Q: What does r2SCAN give for sodium uranium sulfide (Na2US3) (space group C2/m, monoclinic)?
A: The stiffness matrix element C11 is 84.2 GPa, the stiffness matrix element C12 is 28.7 GPa, the stiffness matrix element C13 is 21.4 GPa, the stiffness matrix element C22 is 85.2 GPa, the stiffness matrix element C23 is 21.5 GPa and the stiffness matrix element C33 is 61.0 GPa.

Task: estimate the r2SCAN result for hafnium sulfide (HfS) (space group I41md, tetragonal).
Answer: stiffness matrix element C11 291 GPa, stiffness matrix element C12 107 GPa, stiffness matrix element C13 97.2 GPa, stiffness matrix element C33 268 GPa, stiffness matrix element C44 103 GPa and stiffness matrix element C66 150 GPa

Q: What does r²SCAN+U give for Cr(PO4)F (space group P-1, triclinic)?
A: The stiffness matrix element C11 is 150 GPa, the stiffness matrix element C12 is -2.1 GPa, the stiffness matrix element C13 is 25.1 GPa, the stiffness matrix element C22 is 174 GPa, the stiffness matrix element C23 is 36.0 GPa and the stiffness matrix element C33 is 162 GPa.

Q: What does r2SCAN give for intermetallic Sr3Ga2 (space group C2/c, monoclinic)?
A: The stiffness matrix element C44 is 15.7 GPa, the stiffness matrix element C55 is 25.6 GPa, the stiffness matrix element C66 is 15.1 GPa, the stiffness matrix element C15 is -16.7 GPa, the stiffness matrix element C25 is 14.3 GPa and the stiffness matrix element C35 is -0.5 GPa.

Q: What does r2SCAN give for intermetallic Pt2GaSn (space group P21/m, monoclinic)?
A: The stiffness matrix element C46 is -4.8 GPa.

Task: estimate the r2SCAN result for Sr2AlGe (space group Amm2).
Answer: stiffness matrix element C11 90.3 GPa, stiffness matrix element C12 18.4 GPa, stiffness matrix element C13 18.5 GPa, stiffness matrix element C22 68.6 GPa, stiffness matrix element C23 20.6 GPa and stiffness matrix element C33 63.9 GPa

Q: What does r²SCAN+rVV10 give for ordered SnSe1.5S0.5 (space group P-1, triclinic)?
A: The stiffness matrix element C44 is 37.5 GPa, the stiffness matrix element C55 is 14.8 GPa, the stiffness matrix element C66 is 13.1 GPa, the stiffness matrix element C14 is 0.1 GPa, the stiffness matrix element C15 is 2.0 GPa and the stiffness matrix element C16 is -0.3 GPa.

Q: What does r2SCAN give for zirconium nickel germanide (Zr4NiGe) (space group I422, tetragonal)?
A: The stiffness matrix element C11 is 175 GPa, the stiffness matrix element C12 is 103 GPa, the stiffness matrix element C13 is 104 GPa, the stiffness matrix element C33 is 135 GPa, the stiffness matrix element C44 is 56.6 GPa and the stiffness matrix element C66 is 18.4 GPa.

Q: What does r2SCAN give for intermetallic SrMg4Ir (space group Pmma, orthorhombic)?
A: The stiffness matrix element C44 is 30.6 GPa, the stiffness matrix element C55 is 22.3 GPa and the stiffness matrix element C66 is 34.3 GPa.

Q: What does r2SCAN give for HfNb2Fe9 (space group R-3m)?
A: The stiffness matrix element C11 is 313 GPa, the stiffness matrix element C12 is 110 GPa, the stiffness matrix element C13 is 94.6 GPa, the stiffness matrix element C33 is 298 GPa, the stiffness matrix element C44 is 84.6 GPa and the stiffness matrix element C14 is 9.9 GPa.

Task: estimate the r2SCAN result for kesterite Cu2ZnGeS4 (space group I-4, tetragonal).
Answer: stiffness matrix element C16 -0.5 GPa

Q: What does r2SCAN give for calcium platinum aluminum germanide (CaPtAl4Ge2) (space group R-3m, rhombohedral)?
A: The stiffness matrix element C11 is 139 GPa, the stiffness matrix element C12 is 49.1 GPa, the stiffness matrix element C13 is 53.7 GPa, the stiffness matrix element C33 is 120 GPa, the stiffness matrix element C44 is 42.0 GPa and the stiffness matrix element C14 is 13.5 GPa.